When NdNiGe3 (Cmmm) is calculated with r²SCAN, the average volume per atom is 18.7 A^3/atom. We ran r2SCAN+U on PaCr$_{4}$Zn$_{3}$O$_{12}$ (Im$\bar{3}$) and found that its average volume per atom is 10.0 A^3/atom.